Computed values

[OFR2] Pb2TcO4 (I4/mmm): reflectivity at 589 nm = 27.43 %, refractive index n (λ = 589 nm) = 2.792, absorption index k at 589 nm = 1.005, refractive index n (λ = 193 nm) = 1.878, absorption index k at 193 nm = 1.850